Calculated properties

hexagonal La3CuSiS7 in #173, F-for-S substitution (F(S)), multiplicity 6, Wyckoff letter c, fractional position 0.12, 0.59, 0.28; r2SCAN with HSE06 band edges; (-1/+1) level relative to the valence band maximum: 2.27 eV; (-1/+1) level's depth below the conduction band minimum: 0.40 eV
tetragonal Cu2MgSnS4 in #121, Sb-for-Sn substitution (Sb(Sn)); r2SCAN with HSE06 band edges; (0/+1) level relative to the valence band maximum: 0.79 eV; donor ionization energy (0/+1): 0.69 eV; acceptor ionization energy (-1/0): 1.31 eV; (-1/0) level's depth below the conduction band minimum: 0.17 eV
ThNI in P4/nmm, Mn on Th's site; hybrid DFT (HSE06); (0/+1) level relative to the valence band maximum: 0.16 eV; donor ionization energy (0/+1): 3.56 eV; acceptor ionization energy (-1/0): 0.24 eV; (-1/0) level's depth below the conduction band minimum: 3.47 eV; (-2/-1) level relative to the valence band maximum: 2.56 eV; (-2/-1) level's depth below the conduction band minimum: 1.15 eV
monoclinic NaY(PO4)F in #12, O antisite on the F site (O(F)); hybrid DFT (HSE06); acceptor ionization energy (-1/0): 2.34 eV; (-1/0) level's depth below the conduction band minimum: 5.17 eV
monoclinic Rb2TbScTe4 in #10, Mg-for-Tb substitution (Mg(Tb)); hybrid DFT (HSE06) (remark: further charges may be stable; 4f levels left out); acceptor ionization energy (-1/0): 0.04 eV; (-1/0) level's depth below the conduction band minimum: 1.68 eV
Ba2GeO4 in P21/c, interstitial O; DD-RSH-CAM; (+1/+2) level relative to the valence band maximum: 2.15 eV; (+1/+2) level's depth below the conduction band minimum: 5.41 eV; (0/+1) level relative to the valence band maximum: 2.29 eV; donor ionization energy (0/+1): 5.27 eV; acceptor ionization energy (-1/0): 3.82 eV; (-1/0) level's depth below the conduction band minimum: 3.74 eV
monoclinic CdSiAsP in #9, As-site vacancy (V(As)); r2SCAN with HSE06 band edges; (+2/+3) level relative to the valence band maximum: 0.04 eV; (+2/+3) level's depth below the conduction band minimum: 1.78 eV; (+1/+2) level relative to the valence band maximum: 0.10 eV; (+1/+2) level's depth below the conduction band minimum: 1.71 eV; (0/+1) level relative to the valence band maximum: 0.63 eV; donor ionization energy (0/+1): 1.19 eV
monoclinic ZrO2 in #14, Cl–H complex (Cl(O)–H(i)); DFT (r2SCAN) (remark: at or just beyond a band edge in HSE06); (-2/-1) level relative to the valence band maximum: 4.32 eV
ZrSiO4 in I41/amd, F on O's site next to P on Si's site; PBE0; (0/+2) level relative to the valence band maximum: 4.25 eV
monoclinic CaAcAgTe3 in #11, F-for-Te substitution (F(Te)), Wyckoff 2e, x = 0.57, y = 0.25, z = 0.34; r2SCAN+rVV10 with HSE06 band edges; (0/+1) level relative to the valence band maximum: 1.45 eV; donor ionization energy (0/+1): 0.03 eV
trigonal AgScP2Se6 in #163, Sc-site vacancy (V(Sc)); hybrid DFT (HSE06) (remark: further charges may be stable); acceptor ionization energy (-1/0): 0.61 eV; (-1/0) level's depth below the conduction band minimum: 1.78 eV; (-2/-1) level relative to the valence band maximum: 1.10 eV; (-2/-1) level's depth below the conduction band minimum: 1.29 eV; (-3/-2) level relative to the valence band maximum: 1.49 eV; (-3/-2) level's depth below the conduction band minimum: 0.89 eV
La3AgO6 in P2/m, F on O's site, site 2l at 0.5 0.25 0.5; hybrid DFT (HSE06) (remark: further charges may be stable); (0/+1) level relative to the valence band maximum: 1.97 eV; donor ionization energy (0/+1): 0.49 eV
monoclinic V2O3(SeO3)2 in #14, F-for-O substitution (F(O)), Wyckoff 4e, x = 0.06, y = 0.54, z = 0.84; hybrid DFT (HSE06) (remark: further charges may be stable); (0/+1) level relative to the valence band maximum: 2.41 eV; donor ionization energy (0/+1): 0.89 eV
tetragonal In2MoO6 in #136, Mo-site vacancy (V(Mo)); hybrid DFT (HSE06) (remark: further charges may be stable); (+3/+4) level relative to the valence band maximum: 0.22 eV; (+3/+4) level's depth below the conduction band minimum: 2.10 eV; (+1/+3) level relative to the valence band maximum: 1.05 eV; (+1/+3) level's depth below the conduction band minimum: 1.27 eV; (0/+1) level relative to the valence band maximum: 1.57 eV; donor ionization energy (0/+1): 0.74 eV
CsLiHgS2 in Cmme, interstitial S; hybrid DFT (HSE06) (remark: further charges may be stable); (0/+2) level relative to the valence band maximum: 0.54 eV; (0/+2) level's depth below the conduction band minimum: 2.95 eV; (-2/0) level relative to the valence band maximum: 2.80 eV; (-2/0) level's depth below the conduction band minimum: 0.69 eV
La18.18Si18.18O63.64 glass (at.%), interstitial N atom (N(i)), mean across sites; hybrid DFT (HSE06) (remark: this method failed its lab check; a learned potential made the glass); (-3/-1) level relative to the valence band maximum: 3.26 eV; (-3/-1) level's depth below the conduction band minimum: 2.58 eV; (-3/0) level relative to the valence band maximum: 3.20 eV; (-3/0) level's depth below the conduction band minimum: 2.63 eV
B-type Sc2O3 in #12, S-for-O substitution (S(O)), Wyck. 2a, frac. coords. 0 0 0; r2SCAN with HSE06 band edges (remark: further charges may be stable); (+2/+4) level relative to the valence band maximum: 0.67 eV; (+2/+4) level's depth below the conduction band minimum: 4.56 eV; (0/+2) level relative to the valence band maximum: 1.20 eV; (0/+2) level's depth below the conduction band minimum: 4.03 eV
monoclinic Mg3Te2Se in #9, Te antisite on the Se site (Te(Se)); r2SCAN+rVV10 with HSE06 band edges; (0/+1) level relative to the valence band maximum: 0.14 eV; donor ionization energy (0/+1): 3.06 eV
orthorhombic Ca2Al2Hf2O9 in #60, F-for-O substitution (F(O)), 8d: 0.01, 0.23, 0.93; hybrid DFT (HSE06) (remark: further charges may be stable); (-1/+1) level relative to the valence band maximum: 5.79 eV; (-1/+1) level's depth below the conduction band minimum: 1.06 eV
AgCd2GaS4 in I-42m, Ag vacancy; DD-RSH-CAM (remark: further charges may be stable); (-1/+1) level relative to the valence band maximum: 0.61 eV; (-1/+1) level's depth below the conduction band minimum: 2.08 eV
wurtzite AlN in P63mc, Ca on Al's site next to Si on Al's site; DFT (r2SCAN) (remark: at or just beyond a band edge in HSE06); (-2/0) level relative to the valence band maximum: 5.34 eV
PbB4O7 in Pmn21, O vacancy, site 2a at 0 0.76 0.39; r2SCAN with HSE06 band edges (remark: further charges may be stable); (0/+2) level relative to the valence band maximum: 3.59 eV; (0/+2) level's depth below the conduction band minimum: 2.03 eV
W25O75 glass (at.%), H-for-O substitution (H(O)), mean across sites; DFT (r2SCAN) (remark: the same calculation in HSE06 failed its lab check; a learned potential made the glass); (0/+1) level relative to the valence band maximum: 2.55 eV; acceptor ionization energy (-1/0): 2.76 eV; (-1/+1) level relative to the valence band maximum: 2.66 eV
amorphous Si2N2O, interstitial N, mean over sites; hybrid DFT (HSE06) (remark: this method failed its lab check in oxides; a learned potential made the glass); (0/+1) level relative to the valence band maximum: 1.17 eV; donor ionization energy (0/+1): 3.52 eV; acceptor ionization energy (-1/0): 1.50 eV; (-1/0) level's depth below the conduction band minimum: 3.19 eV; (-2/-1) level relative to the valence band maximum: 3.36 eV; (-2/-1) level's depth below the conduction band minimum: 1.32 eV